First-principles data

Within GGA-PBEsol, Co2LuYC2 (#69) is found to have a mixing energy relative to YCoC and LuCoC in the P42/mmc structure of 4.363 meV per atom, a Voigt-Reuss-Hill Poisson ratio ν_VRH of 0.312, a polycrystalline longitudinal elastic wave velocity v_l of 5.546 km s⁻¹, a polycrystalline shear wave velocity of 2.898 km s⁻¹ and a θ_D from elastic constants of 398.9 K.